| crystal | symmetry | system | method | remark | result |
|---|---|---|---|---|---|
| Na2BaTiO4 | I-42m | - | r2SCAN meta-GGA | - | average Na vibrational frequency ωav 225 cm^-1; average Ba vibrational frequency ωav 90 cm^-1; average Ti vibrational frequency ωav 376 cm^-1; average O vibrational frequency ωav 378 cm^-1 |
| Sr4PtZr3O12 | P-1 | - | r2SCAN meta-GGA | - | energy above the hull (EAH) 0.0 meV atom⁻¹; crystal binding energy relative to isolated atoms 6.34 eV atom⁻¹; calculated density 6.23 g/cm3; formation energy per atom including spin-orbit coupling -3.140 eV atom⁻¹ |
| NbSnS2Se2 | P-6m2 | - | r²SCAN+D3(BJ) | without LO-TO splitting | highest phonon wavenumber at q = 0 (without LO–TO splitting) 370 cm^-1 |
| CsRbFe2Se4 | C2 | - | r²SCAN+rVV10 | - | effective density of states at the valence band edge at 300 K 3.3e+19 cm⁻³; VB1–VB2 splitting in the spin channel of the VBM 0.17 eV; absolute energy difference between the majority- and minority-spin VBMs 0.03 eV |
| Mo10AlSn | C2/m | - | HSE06 hybrid DFT | - | density of states within about 0.4 eV of the Fermi energy 0.677 states/eV per atom; highest Γ-point phonon frequency of the simulation cell 337.4 cm^-1 |
| La2Pd6Si3 | P-62m | - | r2SCAN meta-GGA | - | heat of formation -0.85 eV atom⁻¹ |
| ScMnRuAl | F-43m | - | r2SCAN meta-GGA | - | modulus of elasticity in shear 83.3 GPa; Young's modulus E 207 GPa; Poisson coefficient 0.24; calculated density 6.19 g/cm3; B 135 GPa; universal anisotropy factor AU 0.29 |
| SrCaMg2In2 | P-3m1 | - | r2SCAN meta-GGA | - | Ca quadrupolar coupling magnitude 0.299 MHz; highest nuclear quadrupole resonance frequency of calcium 0.064 MHz; EFG Vzz (Mg) 1.59 ×10²¹ V/m²; magnesium electric field gradient (EFG) asymmetry parameter 0.00; Mg quadrupolar coupling magnitude 7.67 MHz; highest nuclear quadrupole resonance frequency of magnesium 2.30 MHz |
| Ag2Pt3Zn | P4/mmm | - | HSE06 hybrid DFT | without LO-TO splitting | highest phonon wavenumber at q = 0 (without LO–TO splitting) 215 cm^-1 |
| Co5Al3 | P3m1 | - | DFT (PBEsol) | - | density of states within about 0.2 eV of the Fermi energy 0.865 states/eV per atom; near-EF spin polarization -46.19 %; maximum spin magnetic moment on a single atom 1.739 Bohr magnetons |
| CsPbTeF | P-6m2 | - | HSE06 with spin-orbit coupling | - | conduction-band-edge spin splitting calculated with HSE06 1484 meV; HSE06+SOC band gap 0.50 eV; spin splitting at the top of the valence band with the HSE06 hybrid functional 490 meV; difference between the minimum direct gap and the fundamental gap (HSE06+SOC) 0.00 eV; valley splitting at the valence band maximum (HSE06) 490 meV |
| Y5AgZn4 | P4/mmm | - | r2SCAN meta-GGA | - | mean Bader atomic volume of yttrium 17.5 Å³; mean Bader atomic volume of silver 30.3 Å³; mean Bader atomic volume of zinc 27.7 Å³ |
| BaSc2Si3O10 | P21/m | H in an interstitial position (H_i) | HSE06 hybrid DFT | - | (-/+) CTL above the VBM 4.35 eV; (-/+) CTL below the CBM 2.49 eV |
| Zn2GaSbO6 | R3 | absolute temperature 600 K | r2SCAN meta-GGA | - | phonon frequency below which 50% of the heat is carried 64 cm^-1; phonon frequency below which 90% of the heat is carried 211 cm^-1 |
| SmCuP2 | I4/mmm | positive charge carriers (holes) | HSE06 hybrid DFT | - | thermoelectric power at 600 K and a carrier density of 1e+18 cm⁻³ -3 μV/K; thermoelectric power at 600 K and a carrier density of 1e+19 cm⁻³ -3 μV/K; thermoelectric power at 600 K and a carrier density of 1e+20 cm⁻³ -4 μV/K; thermoelectric power at 600 K and a carrier density of 1e+21 cm⁻³ -15 μV/K |
| L12 FeNi3 | Pm-3m | absolute temperature 300 K | r2SCAN meta-GGA | - | median mean free path of heat-carrying phonons 19 nm; median group velocity vg of the heat carriers 2.6 km s⁻¹; median heat-carrier lifetime 7.3 ps |